Computed values

r²SCAN gives Zn4Pd5Ca2 (space group Fmmm, #69) a Ca 3d partial density of states at the Fermi level per eV per Ca atom of 0.34, a Pd 4d partial density of states at the Fermi level per eV per Pd atom of 0.15 and a Zn 3d partial density of states at the Fermi level per eV per Zn atom of 0.009.
r²SCAN+rVV10 predicts that BiVTi (space group I4/mmm, #139) has a Ti 3d partial density of states at the Fermi level per eV per Ti atom of 1.01, a V 3d partial density of states at the Fermi level per eV per V atom of 0.70, a Bi 6s partial density of states at the Fermi level per eV per Bi atom of 0.026 and a Bi 6p partial density of states at the Fermi level per eV per Bi atom of 0.29.